Simulation summary

We ran DD-RSH-CAM on a Ti antisite on the Al site in TiAl2MgO6 (space group R3) (site at 0 0 0.21, multiplicity 3, Wyckoff letter a) and found that its transition level above valence band (+1/0) is 4.73 eV, its transition level above valence band (0/-1) is 5.50 eV and its transition level below conduction band (0/-1) is 1.56 eV.

When a P atom occupying a Se lattice site in α-arsenic selenide (4e Wyckoff site, (x, y, z) = (0.13, 0.62, 0.6)) is calculated with HSE06 (remark: further charges may be stable), the transition level above valence band (+1/-1) is 0.99 eV and the transition level below conduction band (+1/-1) is 1.09 eV.